Simulation summary

Formula	Symmetry	System	Functional	Remark	Result
CdO	Fm-3m	vacancy on the cadmium sublattice (VCd)	r2SCAN with HSE06 band edges	-	zero-phonon line for hole capture in charge state +1 0.48 eV; classical barrier height Eb for nonradiative h⁺ capture at q = +1 0.00 eV
I₆K₂Te	P2₁/c	barium substituting for potassium (BaK)	r2SCAN+rVV10 with HSE06 band edges	further charges may be stable	zero-phonon line for hole capture in charge state 0 1.40 eV; lattice relaxation energy for hole capture by the 0 charge state 0.67 eV; average phonon energy for hole capture in charge state 0 9 meV; Huang–Rhys factor S (lower bound, hole capture, q = 0) 71.9; classical barrier height Eb for nonradiative h⁺ capture at q = 0 0.20 eV; PL band maximum ħω_max for radiative capture of a VBM hole in charge state 0 0.73 eV